MnTi2O4 (I41/a) by r2SCAN+U+rVV10 (remark: the magnetic order is undecided) => total spin moment 3.00 μB per formula unit
YNi2B2C (I4/mmm) by vdW-DF-cx => total spin moment 0.00 μB/formula unit
GdCo2B2 (I4/mmm) by DFT-r2SCAN (remark: the magnetic order is undecided) => magnetic moment per formula unit 7.08 μB
RbHgPuS3 (Cmcm) by r2SCAN+rVV10 => magnetic moment 5.00 μB/formula unit
La2NH3 (P-3m1) by HSEsol => total magnetic moment per formula unit 0.00 μB
K3SbO4 (P2/c) by DFT-PBE => magnetic moment 0.00 μB per formula unit
Ca4SeS3 (Pm-3m) by DFT-r2SCAN => net magnetic moment 0.00 μB/formula unit
SrHf4Se8 (R-3m) by DFT-r2SCAN => magnetic moment per formula unit 0.00 μB
TiO(TeO3) (Pnma) by r2SCAN+D4 => net magnetic moment per formula unit 0.00 μB
Eu2O2S (P-3m1) by DFT-r2SCAN => total magnetic moment 12.0 μB/formula unit
B2 CoFe (Pm-3m) by optB86b-vdW => net moment 4.42 μB/formula unit
LiSrScF6 (P312) by DFT-r2SCAN => net moment per formula unit 0.00 μB
PbAuCl2F (Cmme) by DFT-HSE06 => net moment 0.00 μB per formula unit
Pb2FeMoO6 (C2/m) by r2SCAN+U => net magnetic moment 0.00 μB per formula unit
K6Mg3H4F8 (I-4m2) by DFT-r2SCAN => total magnetic moment per formula unit 0.00 μB
Nb2O3Br3 (C2) by r2SCAN+rVV10 => magnetic moment 0.00 μB per formula unit
Ca6La6O3(BO3)8 (P-62m) by DFT-r2SCAN => magnetic moment 0.00 μB per formula unit
BaHfAg4 (Pmma) by DFT-r2SCAN (remark: the magnetic order is undecided) => net magnetic moment 0.26 μB per formula unit
GdCr4O12 (R3) by r2SCAN+U => total magnetic moment 0.00 μB/formula unit
ZrSiTe (P4/nmm) by rev-vdW-DF2 => total magnetic moment per formula unit 0.00 μB
Fe5B2 (Cmmm) by DFT-PBEsol => total magnetic moment 10.09 μB per formula unit
OsAl3 (P63/mmc) by DFT-r2SCAN => net magnetic moment 0.00 μB per formula unit
NdRh2Sb2 (P4/nmm) by DFT-r2SCAN (remark: 4f moments left out; the magnetic order is undecided) => total spin moment per formula unit 0.4 μB
AgAlSeS (Cc) by DFT-HSE06 => net magnetic moment per formula unit 0.00 μB
ZrSn2O6 (P42/mnm) by DFT-PBEsol => total magnetic moment 0.00 μB per formula unit
Mn4Fe2AlGa (Pmmm) by LDA (VWN) (remark: another spin order may be lower) => magnetic moment 10.59 μB/formula unit
Po5Te4I (R-3m) by r2SCAN+rVV10 => magnetic moment 0.00 μB/formula unit
ZnGa2SiSb4 (I-4) by r2SCAN+rVV10 => total magnetic moment per formula unit 0.00 μB
matlockite-type PbIF by DFT-PBE => magnetic moment 0.00 μB/formula unit
Ba2(SO4)2·H2O (P31) by DFT-r2SCAN => magnetic moment 0.00 μB per formula unit
NaGdSe2 (R-3m) by PBEsol0 (remark: other calculations of this phase find no net moment) => total magnetic moment 7.0 μB per formula unit
Na11Bi4 (P-43m) by DFT-r2SCAN => net moment per formula unit 0.00 μB